| formula | space group | system | method | strain normal to the (110) plane [%] |
|---|---|---|---|---|
| WO3 (tungstia) | P-42_1m | under biaxial strain of +1.5% in the (110) plane | HSE06 hybrid DFT | -1.279 |